When the (110) surface plane of CdPd<sub>3</sub>O<sub>4</sub> (space group Pm-3n) (terminated by a half-occupied layer of CdO<sub>2</sub> over Pd) is calculated with r²SCAN, the work function is 5.45 eV.

We ran r2SCAN + SOC on n-type conduction in Ba<sub>2</sub>CaB<sub>6</sub>O<sub>12</sub> (space group R-3) and found that its Seebeck coefficient at 300 K (doping 1e+18 per cm³) is -423 μV/K, its Seebeck coefficient at 300 K (doping 1e+19 per cm³) is -230 μV/K and its Seebeck coefficient at 300 K (doping 1e+20 per cm³) is -78 μV/K.

When Si<sub>6</sub>CSn<sub>4</sub>Ge (space group P1) (at 2 gigapascals) is calculated with r²SCAN, the lattice constant a is 5.587 Å, the lattice constant b is 6.836 Å, the lattice constant c is 7.955 Å, the density is 4.592 g/cm³, the mean distance to the nearest neighbour is 2.263 Å and the shortest distance from Si to its first shell of neighbours is 1.952 Å.

We ran r2SCAN shifted to the HSE06 gap on Ba<sub>2</sub>La<sub>2</sub>MgTi<sub>3</sub>O<sub>12</sub> (space group P-3) and found that its refractive index at long wavelengths is 2.22, its electronic permittivity is 4.91, its refractive index at 589 nm is 2.29, its birefringence at long wavelengths is 0.014, its birefringence at 589 nm is 0.013 and its Abbe number is 21.